Calculated properties

crystal & space group & case & method & result \\
\hline
cubic K₂Te & #225 & - & PBEsol & lowest zone-centre optic mode frequency (negative when imaginary) 104.9 cm^-1; isotropically averaged linear thermal expansion coefficient (TEC) at 300 K 27.64 10⁻⁶/K; overall Grueneisen parameter (T = 300 K) 1.291; molar heat capacity at constant pressure and 300 K 75.96 J/(mol K); 298.15 K entropy 144.60 J/(mol K) \\
Cu3Au-type Pt₃Sc & - & - & PBEsol & lowest zone-centre optic mode frequency (negative when imaginary) 126.0 cm^-1; isotropically averaged linear thermal expansion coefficient (TEC) at 300 K 8.729 10⁻⁶/K; overall Grueneisen parameter (T = 300 K) 2.299; molar heat capacity at constant pressure and 300 K 98.40 J/(mol K); 298.15 K entropy 142.36 J/(mol K) \\
tetragonal VTiH₃ & #129 & element: H & PET-OMat, harmonic (on a structure that the potential relaxed and DFT didn't) & upper-to-lower edge frequency ratio of the lowest phonon band gap (machine-learning potential, 1 if no gap) 2.59; EZP (ML potential) 154.4 meV/atom; vibrational entropy at 298 K from a machine-learning potential 51.5 J/(mol K); harmonic heat capacity at 298 K by a learned potential 52.0 J/(mol K); MLIP-predicted mean hydrogen phonon frequency 1217 cm^-1 \\
tetragonal BeRh₂H₂ & #123 & - & PBEsol, harmonic & PBEsol vibrational entropy S_vib at 298 K 84.0 J/(mol K); lowest phonon frequency at cell-doubling q-points (PBEsol, negative if imaginary) 31 cm^-1; ω_max(Γ) (PBEsol, no NAC) 1151 cm^-1; average phonon frequency (PBEsol) 526 cm^-1; phonon zero-point energy (ZPE) with the PBEsol functional 97.8 meV/atom; ω_upper/ω_lower for the first phonon band gap (PBEsol, 1 if none) 1.61 \\